compound & space group & system & functional & remark & result & observed \\
\hline
CeS & Fm-3m & - & BEEF-vdW & - & formation energy -2.1 eV per atom & formation enthalpy = -2.381 eV/atom (298 K) \\
SnAs$_4$S$_7$ & P$\bar{3}$m1, #164 & - & HSE06+D3 & - & theoretical least direct gap 0.81 eV; density 4.49 g/cm³; energy above competing phases 134 meV/atom & - \\
LaMgSn$_2$ & P4/mmm, #123 & - & r²SCAN & - & permittivity at 633 nm (ε1) -8.6; permittivity at 633 nm (ε2) 14 & - \\
Ca2InO(OH)3 & R3m & - & HSEsol & - & magnetic moment 0.0 μB per atom & - \\
Na$_2$BeSiS$_4$ & I$\bar{4}$, #82 & - & r²SCAN & - & distance to the next valence band 0.31 eV & - \\
Zn3FeSe4 & Pmm2 & (010) surface & r²SCAN & - & surface energy 0.4 J/m² & - \\
wurtzite aluminum nitride & P6$_3$mc, #186 & point defect O$_{N}$, optimal growth conditions for forming the defect & r2SCAN with HSE06 band edges & further charges may be stable & formation energy with Fermi level at valence band top (charge +1) -2.86 eV; formation energy with Fermi level at valence band top (charge -1) 7.71 eV; formation energy with Fermi level at valence band top (charge -2) 13.71 eV & - \\
CaAg$_4$Al$_6$ & P$\bar{6}$m2, #187 & - & r²SCAN & - & absorption of a small sphere in water (400 to 700 nm) 13 μm²/μm³; absorption of a small sphere in water (700 to 1350 nm) 3.3 μm²/μm³ & - \\
La3CdAl3Ge2 & P-62m & - & GGA-PBEsol & doubtful & phonon-limited resistivity at 300 K 101 μΩ cm & - \\
InBAsSb & P4/mmm, #123 & - & HSE & - & density of states within about 0.2 eV of the Fermi level 0.368 states/eV per atom; mean Fermi velocity 12.17 10⁵ m/s & - \\
CdSiAsP & I2$_1$2$_1$2$_1$, #24 & at T = 600 K & r²SCAN & - & median free path (heat carriers) 130 nm; median speed (heat carriers) 2.5 km/s; median lifetime (heat carriers) 38 ps & - \\
CaSc$_2$Au$_3$ & P4/mmm, #123 & - & r²SCAN & - & mean Bader basin volume (Ca) 14.0 Å³; mean Bader basin volume (Sc) 10.9 Å³; mean Bader basin volume (Au) 29.4 Å³ & - \\